According to DFT-r2SCAN, a neutral Ti vacancy in Ti3NbN4 [Pm-3m] (Ti-rich) has an energy of formation of 2.4 eV.

According to DFT-r2SCAN, a neutral vacancy on the ruthenium sublattice in Co2RuGa3 [P4/mmm] (Ru-rich) has an energy of formation of 0.8 eV.

According to DFT-r2SCAN, a neutral F vacancy in ZnSiF6 [P-31c] (F-rich) has an energy of formation of 6.3 eV.

According to SOGGA, neutral antisite tungsten on the manganese sublattice (8-fold site) in Ti2WMn3 [P4/mmm] (24-atom cell, μi = μi(pure element)) (remark: doubtful: it includes the strain energy of another functional's geometry) has an energy of formation of 1.1 eV.

According to DFT-PBEsol, a neutral vacancy on the palladium sublattice in RuRh5Pd2 [I4/mmm] (32-atom cell, μi = μi(pure element)) has an energy of formation of 1.8 eV.

According to DFT-PBEsol, a neutral Sb-on-S antisite (site 3 of 4) in a sheet of Sb6S4Se2Te3 (30-atom cell, from the pure elements) has an energy of formation of 1.2 eV.

At the DFT-r2SCAN level, neutral boron in an interstitial position in Mg8In [I4/mmm] (27-site supercell, μ_Mg at the Mg-rich limit) shows an energy of formation of 1.0 eV.

At the DFT-r2SCAN level, a neutral vacancy on the calcium sublattice in Ca2Mg2PtAs3 [P63/mmc] (Ca-rich) shows an energy of formation of 4.8 eV.

According to DFT-HSE06, a neutral vacancy on the indium sublattice in Y6PtIn2 [P-62m] (27-atom cell, μi = μi(pure element)) (remark: doubtful: it includes the strain energy of another functional's geometry) has an energy of formation of 2.6 eV.

According to PET-MAD-S 1.6 (machine-learned potential), neutral antisite tin on the silicon sublattice (site 4 of 5) in SnSi5C3Ge3 [Pmm2] (48-atom cell, μi = μi(pure element)) has an energy of formation of 0.7 eV.

At the SevenNet-l3i5 (machine-learned potential) level, a neutral vacancy on the aluminum sublattice (site 1 of 6) in CoNiAl6 [R3m] (32-atom cell, μi = μi(pure element)) shows an energy of formation of 0.5 eV.

According to DFT-r2SCAN, a neutral vacancy on the silicon sublattice in Ru5Si3 [Pbam] (Wyckoff position 4h (0.13, 0.86, 0.5), in the Si-rich limit) (remark: ends as Ru on Si's site beside a vacancy of Ru) has an energy of formation of 2.8 eV.

At the r2SCAN+U level, a neutral vacancy on the tungsten sublattice in BiWO2 [R-3m] (W-rich) shows an energy of formation of -0.4 eV.